Calculated properties

Pd9RhTi2 (space group P4/mmm) by r2SCAN → magnetic moment 0.00 μB per formula unit